First-principles data

[HSE] La8Ga7AlO24 [P-1]: unit cell volume = 466.8 Å³, number of formula units Z = 1, volume per atom = 11.67 Å³